DFT results

Li-Pd-Cu compound LiPdCu2 [P4/mmm, no. 123]
functional: r2SCAN meta-GGA
net spin moment: 0.00 μB per atom

cooperite (PtS), -2% biaxial strain in the (001) plane
functional: DFT (PBEsol)
S-wave velocity of the polycrystalline material: 1.766 km/s
Debye temperature Θ_D from the average sound velocity: 227.9 K

Cs5Pb3F15 (cesium lead fluoride) [P6_3mc, no. 186]
functional: r2SCAN+rVV10
formation energy: -2.67 eV/atom

KCeGa8 [P4/mmm]
functional: r2SCAN meta-GGA
mass density: 5.95 g/cm3
energy of cohesion: 3.12 eV/atom
N(E_F): 0.193 per eV per atom

CsKSbCl6 [P-1]
functional: HSEsol
net spin moment: 0.00 μB per atom

Tl3NbS4 [I-43m]
functional: r2SCAN+rVV10
mass density: 6.22 g/cm3
decomposition energy (negative if stable): -39 meV per atom
energy of cohesion: 4.04 eV/atom

ThCr2Si2-type Co2ScSi2
functional: LAK
density of electronic states g(E) within roughly 0.2 eV on either side of the Fermi level: 0.361 states/eV per atom

K3Au3Sb2 (potassium gold antimonide) [R-3m, no. 166], carriers: electrons
functional: full matrix elements in PBEsol, on HSE06's bands
electron mobility calculated with full electron–phonon matrix elements: 220 cm² V⁻¹ s⁻¹

CuAg4I4Br [I-4, no. 82]
functional: r2SCAN+rVV10
cell volume per atom: 31.8 Å³/atom

CsAgBr2 [Cmcm]
functional: r2SCAN meta-GGA
static dielectric constant κ: 8.9

BeNiF6 [R-3]
functional: r2SCAN meta-GGA
net spin moment: 0.00 μB per atom

SnGeS2Se2 [Pm], sheet, 2 layers
functional: PBE0@PBE
remark: doubtful
surface ionisation energy: 6.47 eV

CdBe2Br6 (cadmium beryllium bromide) [Pmm2, no. 25]
functional: HSE06 hybrid DFT
calculated VBM–CBM gap: 3.88 eV

ordered InP0.5Sb0.5 [P-4m2, no. 115]
functional: DFT-LDA
lowest ω_opt(Γ) (< 0 if imaginary): 48.91 1/cm

solid solution of 30 mol% GaAs in GaP, Be-doped at a level of 10^18.2 cm⁻³, after growth at 750 °C with anion share 0.4
functional: VASP (PBEsol)
log10 p (cm^-3): 18.11
acceptor ionization energy: 0.0335 eV
thermodynamic supersaturation: -0.836 eV

PbNb2O6 [P-31m]
functional: HSE06 hybrid DFT
calculated VBM–CBM gap: 3.40 eV

rutile SnO2, -3% biaxial strain in the (001) plane
functional: DFT (PBEsol)
lattice parameter along the a axis: 4.630 Å
lattice constant c: 3.294 Å
mass density: 7.088 g/cm3
mean nearest-neighbor separation: 2.011 Å
shortest center-to-vertex distance in the Sn coordination polyhedron: 2.011 Å
maximum first-shell bond length around tin: 2.075 Å
experiment: unstrained SnO2 (tetragonal, P42/mnm): a = 4.737, c = 3.185 Å, density 6.85 g/cm³ (298 K)

HgCsSbS3 [Cmc2_1, no. 36]
functional: r2SCAN+rVV10
mass density: 5.24 g/cm3
decomposition energy (negative if stable): 58 meV per atom
energy of cohesion: 2.88 eV/atom

CsAlO2 [Fd-3m], no spin
functional: DFT (PBE)
mass density: 4.61 g/cm3
energy of cohesion: 5.09 eV/atom

ordered In0.5Ga0.5Te [P-6m2, no. 187]
functional: GW (G0W0@PBE)
remark: doubtful: the step to a band edge, which was taken from another method's bands, may not hold here
calculated smallest valence-to-conduction band gap at the same k-point: 0.786 eV

Ga4P3SCl [Pnma, no. 62]
functional: r2SCAN+D4
minimum energy spacing between the highest and second-highest valence bands near the band edge: 0.00 eV
hole effective mass in the lightest direction: 0.14 m_0
energy separation between the highest and second-highest valence bands at the VBM k-point: 0.00 eV
avg. intralayer hole eff. mass: 0.22 m_0
splitting between the spin-up and spin-down conduction band minima: 0.00 eV
energy separation between the VBM and the opposite-spin valence band edge: 0.00 eV

Zn2PoO3Cl2 [P21/m]
functional: r2SCAN+rVV10
static dielectric constant κ: 14.9

BaB2Se4 [I422, no. 97], temperature: 300
functional: r2SCAN meta-GGA
largest principal value of the r2SCAN BTE lattice thermal conductivity tensor at 300 K: 10.29 W/mK
Tr(κ_L)/3 of the isotopically pure material at 300 K (BTE, r2SCAN functional): 4.90 W/mK
r2SCAN BTE 4ph share of heat-carrying phonon scattering at T = 300 K: 7 %
MFP below which phonons contribute 50% of κ_lat at 300 K (r²SCAN, BTE): 22.5 nm

rutile-type OsO2
functional: r2SCAN meta-GGA
net spin moment: 0.00 μB per atom